| Formula | Symmetry | Case | Theory | Result | experiment |
|---|---|---|---|---|---|
| KMn2S2 | I4/mmm | - | r2SCAN+rVV10 | magnetic moment per atom 0.00 Bohr magnetons per atom | - |
| TiPt4Al3 | I4/mmm | on the lattice of TiRu4Al3 | PBEsol | density of states within about 0.2 eV of the Fermi energy 0.431 states/eV per atom | - |
| ThO2 | Fm-3m | - | HSE06+D3 | unit-cell edge length a 5.543 Å | a = 5.595 Å (thorianite, natural mineral, variable) |
| ordered Sr1.5Ca0.5Ge | Ibam | - | r2SCAN | band gap pressure coefficient -79.6 meV/GPa; calculated band-gap deformation potential dE_g/d ln V 1.81 eV; bulk modulus (K) 22.7 GPa | - |
| AlCrSe3 | Pnma | T = 300 K | r2SCAN | frequency ω at which the normalized cumulative κL of 100 nm grains reaches 50% 68 cm^-1; frequency ω at which the normalized cumulative κL of 100 nm grains reaches 90% 119 cm^-1 | - |
| Hg2Sb3Cl | C2/c | - | vdW-DF3-opt2 | density 7.17 g cm⁻³ | - |
| ordered Mg0.4Cd0.2Hg0.2Zn0.2Te | Cm | - | r2SCAN | electron effective mass 0.14 m_e | - |
| K2PtH4 | P4_2/mnm | - | r2SCAN | atomization energy per atom with SOC 2.80 eV per atom | - |
| Ta2NiS6 | C2/m | - | r2SCAN+rVV10 | average Bader volume per Ni atom 12.0 Å³; average Bader volume per Ta atom 11.7 Å³; average Bader volume per S atom 22.6 Å³ | - |
| Hf3Zr3NbN8 | R-3m | vanadium atom occupying a Zr lattice site, 1 out of 6 | PBEsol | density of states within about 0.4 eV of the Fermi energy 0.315 states/eV per atom; spin polarization near EF 1.28 %; total spin magnetic moment of the cell 1.356 μB; maximum site-projected spin moment 1.153 μB | - |
| NbRh4Pt4 | I4/mmm | - | r2SCAN | niobium electric field gradient (Vzz) 0.29 ×10²¹ V/m²; EFG asymmetry parameter η at the Nb site 0.00; magnitude of CQ(Nb) 2.27 MHz; frequency of the uppermost Nb NQR line 0.379 MHz; EFG asymmetry parameter η at the Rh site 0.83 | - |
| Sc2HfCu3 | Cmmm | - | r2SCAN | G 44.1 GPa; Young's modulus (Y) 116 GPa; Poisson's ratio ν 0.32; density 7.52 g cm⁻³; bulk modulus (K) 108 GPa; elastic anisotropy index Aᵁ 0.37 | - |
| Sc2Pt3Sn | P-3m1 | - | r2SCAN | reflectance at 450 nm 33 %; reflectance at 550 nm 48 %; reflectance at 633 nm 57 %; reflectance at 650 nm 59 % | - |
| FrIrF6 | C2/m | - | r2SCAN | ΔE_hull 0.0 meV/atom; density 5.62 g cm⁻³; heat of formation with spin-orbit effects included -2.159 eV per atom | - |
| InGaZnO4 | P2/m | vacancy–W defect pair (VZn–WIn), chemically ordered alloy | HSE06 | net spin magnetic moment ms at defect charge +2 1 μB; net spin magnetic moment ms at defect charge +1 0 μB; net spin magnetic moment ms at defect charge 0 1 μB | - |
| NiTcO2 | C2/m | - | HSE06 | max. abs. magnetic moment per Ni atom (within atomic spheres) 1.28 μB; max. abs. magnetic moment per Tc atom (within atomic spheres) 0.15 μB | - |
| NaScSn2F8 | P-1 | - | r2SCAN+rVV10 shifted to the HSE06 gap | lowest photon energy with direct absorption coefficient α_dir ≥ 1 μm⁻¹ 5.57 eV; calculated blueshift of the absorption onset from the bandgap 0.35 eV; lowest photon energy with direct absorption coefficient α_dir ≥ 10 μm⁻¹ 5.70 eV; α_direct at λ = 589 nm 0.00 per μm; ideal solar cell efficiency η (thickness L = 0.5 μm, direct absorption) 0.0 % | - |
| Cs2GeCl6 | Fm-3m | Ga atom occupying a Ge lattice site (GaGe) | r2SCAN+rVV10 with HSE06 band edges | no. of unpaired electrons for defect charge +1 0.00; no. of unpaired electrons for defect charge 0 1; no. of unpaired electrons for defect charge -1 0.00 | - |
| Si7C | P-43m | - | r2SCAN | CIELAB lightness L* 66; redness (a*) 0.00; b* -5; CIELAB chroma 5 | - |
| Fe5AgSe2 | Amm2 | - | r2SCAN+rVV10 | V/N 16.9 Å³/atom | - |
| In8GaBi2 | C2/m | - | r2SCAN | occupation n_5s per In atom 1.3; occupied In 5s band center relative to the Fermi level -4.80 eV; occupation n_5p per In atom 1.7; occupied In 5p band center relative to the Fermi level -3.46 eV; occupation n_4s per Ga atom 1.2; occupied Ga 4s band center relative to the Fermi level -5.89 eV | - |
| Sr2CaMg2 | P21/m | - | r2SCAN | cohesion energy 1.82 eV per atom; density 2.21 g cm⁻³ | - |
| pyrochlore-type Sc2Si2O7 | - | biaxially strained by -3% in the (111) plane, cell otherwise fixed | MACE-MPA-0 (machine-learned potential) | total energy per atom referenced to zero strain 31.71 meV/atom; mean biaxial stress (tension positive) -19.50 GPa | - |
| Ni2CuSn | Fm-3m | (111) facet, a half-occupied layer of Cu termination above Ni | r2SCAN | outward displacement of the outermost Cu atoms relative to the slab centre -0.28 Å | - |